Computed values

Calculations on tetragonal zirconium tin oxide ZrSnO4 [No. 119] with DFT-r2SCAN (remark: signs depend on the cell's orientation) yield a purely electronic Pockels coefficient r51 of 0.37 pm/V and a purely electronic Pockels coefficient r13 of 0.38 pm/V.
Calculations on pseudocubic CdIn2Se4 with r²SCAN and r²SCAN+rVV10 (remark: signs depend on the cell's orientation) yield a purely electronic Pockels coefficient r63 of -3.38 pm/V and a purely electronic Pockels coefficient r41 of -3.45 pm/V.
With DFT-r2SCAN, we obtain for orthorhombic zinc beryllium sulfide ZnBeS2 [No. 26] (remark: signs depend on the cell's orientation) a purely electronic Pockels coefficient r33 of -1.10 pm/V, a purely electronic Pockels coefficient r23 of 0.47 pm/V, a purely electronic Pockels coefficient r42 of 0.46 pm/V, a purely electronic Pockels coefficient r51 of 0.30 pm/V and a purely electronic Pockels coefficient r13 of 0.31 pm/V.
Calculations on BaSrAl4O8 [Imm2] with DFT-r2SCAN (remark: signs depend on the cell's orientation) yield a purely electronic Pockels coefficient r42 of -0.29 pm/V, a purely electronic Pockels coefficient r51 of -0.22 pm/V, a purely electronic Pockels coefficient r13 of -0.22 pm/V, a purely electronic Pockels coefficient r23 of -0.28 pm/V and a purely electronic Pockels coefficient r33 of 0.35 pm/V.
Calculations on rhombohedral gallium aluminum phosphide GaAlP2 [No. 160] with DFT-r2SCAN (remark: signs depend on the cell's orientation) yield a purely electronic Pockels coefficient r33 of -1.63 pm/V, a purely electronic Pockels coefficient r22 of 1.38 pm/V, a purely electronic Pockels coefficient r13 of 0.96 pm/V and a purely electronic Pockels coefficient r51 of 0.97 pm/V.
With DFT-r2SCAN, we obtain for triclinic zinc indium fluoride ZnInF4 [No. 1] (remark: signs depend on the cell's orientation) a purely electronic Pockels coefficient r61 of 0.22 pm/V, a purely electronic Pockels coefficient r21 of 0.02 pm/V, a purely electronic Pockels coefficient r13 of 0.02 pm/V, a purely electronic Pockels coefficient r11 of 0.13 pm/V, a purely electronic Pockels coefficient r41 of -0.05 pm/V and a purely electronic Pockels coefficient r33 of -0.14 pm/V.
With DFT-r2SCAN, we obtain for tetragonal magnesium mercury zinc sulfide MgHgZn2S4 [No. 121] (remark: signs depend on the cell's orientation) a purely electronic Pockels coefficient r63 of -2.13 pm/V and a purely electronic Pockels coefficient r41 of -2.10 pm/V.
With DFT-r2SCAN, we obtain for orthorhombic lithium neodymium titanium oxide LiNdTi2O6 [No. 26] (remark: signs depend on the cell's orientation) a purely electronic Pockels coefficient r33 of -3.02 pm/V, a purely electronic Pockels coefficient r51 of -1.21 pm/V, a purely electronic Pockels coefficient r13 of -1.14 pm/V, a purely electronic Pockels coefficient r23 of -0.09 pm/V and a purely electronic Pockels coefficient r42 of -0.10 pm/V.
Calculations on tetragonal AlCuSe4Si [No. 82] with DFT-r2SCAN (remark: signs depend on the cell's orientation) yield a purely electronic Pockels coefficient r41 of 1.63 pm/V, a purely electronic Pockels coefficient r63 of 1.68 pm/V, a purely electronic Pockels coefficient r51 of -1.52 pm/V and a purely electronic Pockels coefficient r13 of -1.57 pm/V.
Calculations on Li2ZnGeS4 [Pc] with DFT-r2SCAN (remark: signs depend on the cell's orientation) yield a purely electronic Pockels coefficient r11 of 2.13 pm/V, a purely electronic Pockels coefficient r21 of -1.01 pm/V, a purely electronic Pockels coefficient r62 of -1.01 pm/V, a purely electronic Pockels coefficient r53 of -0.82 pm/V, a purely electronic Pockels coefficient r31 of -0.85 pm/V and a purely electronic Pockels coefficient r13 of 0.11 pm/V.
Calculations on monoclinic Ba2F6OSn [No. 9] with DFT-r2SCAN (remark: signs depend on the cell's orientation) yield a purely electronic Pockels coefficient r31 of 0.13 pm/V, a purely electronic Pockels coefficient r62 of -0.24 pm/V, a purely electronic Pockels coefficient r21 of -0.24 pm/V, a purely electronic Pockels coefficient r23 of 0.12 pm/V, a purely electronic Pockels coefficient r33 of 0.03 pm/V and a purely electronic Pockels coefficient r51 of -0.06 pm/V.
With DFT-r2SCAN, we obtain for kappa-Ga2O3 (remark: signs depend on the cell's orientation) a purely electronic Pockels coefficient r51 of 0.06 pm/V, a purely electronic Pockels coefficient r42 of 0.06 pm/V, a purely electronic Pockels coefficient r23 of 0.06 pm/V, a purely electronic Pockels coefficient r13 of 0.06 pm/V and a purely electronic Pockels coefficient r33 of -0.11 pm/V.
With DFT-r2SCAN, we obtain for Zn(IO3)2 [P21] (remark: signs depend on the cell's orientation) a purely electronic Pockels coefficient r22 of -2.51 pm/V, a purely electronic Pockels coefficient r43 of -2.05 pm/V, a purely electronic Pockels coefficient r61 of -1.79 pm/V, a purely electronic Pockels coefficient r32 of -1.75 pm/V, a purely electronic Pockels coefficient r12 of -1.55 pm/V and a purely electronic Pockels coefficient r63 of 0.03 pm/V.
Calculations on rhombohedral IO3Rb [No. 160] with DFT-r2SCAN (remark: signs depend on the cell's orientation) yield a purely electronic Pockels coefficient r33 of -2.98 pm/V, a purely electronic Pockels coefficient r51 of -2.61 pm/V, a purely electronic Pockels coefficient r13 of -2.25 pm/V and a purely electronic Pockels coefficient r22 of 1.36 pm/V.
With DFT-r2SCAN, we obtain for huntite-type Al3B4O12Tb (remark: signs depend on the cell's orientation) a purely electronic Pockels coefficient r11 of -0.73 pm/V and a purely electronic Pockels coefficient r41 of 0.00 pm/V.
With DFT-r2SCAN, we obtain for monoclinic AlAs3O9 [No. 9] (remark: signs depend on the cell's orientation) a purely electronic Pockels coefficient r11 of 0.59 pm/V, a purely electronic Pockels coefficient r42 of 0.65 pm/V, a purely electronic Pockels coefficient r23 of 0.64 pm/V, a purely electronic Pockels coefficient r13 of -0.27 pm/V, a purely electronic Pockels coefficient r33 of -0.29 pm/V and a purely electronic Pockels coefficient r31 of -0.25 pm/V.
With DFT-r2SCAN, we obtain for BeS [P63mc] (remark: signs depend on the cell's orientation) a purely electronic Pockels coefficient r33 of -0.53 pm/V, a purely electronic Pockels coefficient r13 of 0.24 pm/V and a purely electronic Pockels coefficient r51 of 0.24 pm/V.
With DFT-r2SCAN, we obtain for monoclinic P3RhSi3 [No. 4] (remark: signs depend on the cell's orientation) a purely electronic Pockels coefficient r22 of -0.89 pm/V, a purely electronic Pockels coefficient r41 of -0.42 pm/V, a purely electronic Pockels coefficient r63 of -0.44 pm/V, a purely electronic Pockels coefficient r52 of -0.42 pm/V, a purely electronic Pockels coefficient r12 of 0.08 pm/V and a purely electronic Pockels coefficient r32 of 0.09 pm/V.
Calculations on orthorhombic N2OTiZn2 [No. 36] with DFT-r2SCAN (remark: signs depend on the cell's orientation) yield a purely electronic Pockels coefficient r33 of -2.68 pm/V, a purely electronic Pockels coefficient r51 of 1.13 pm/V, a purely electronic Pockels coefficient r13 of 0.90 pm/V, a purely electronic Pockels coefficient r42 of 0.30 pm/V and a purely electronic Pockels coefficient r23 of 0.30 pm/V.
With DFT-r2SCAN, we obtain for trigonal AsBO5Pb [No. 144] (remark: signs depend on the cell's orientation) a purely electronic Pockels coefficient r33 of -0.35 pm/V, a purely electronic Pockels coefficient r22 of 0.30 pm/V, a purely electronic Pockels coefficient r11 of -0.02 pm/V, a purely electronic Pockels coefficient r41 of 0.00 pm/V, a purely electronic Pockels coefficient r51 of 0.25 pm/V and a purely electronic Pockels coefficient r13 of 0.26 pm/V.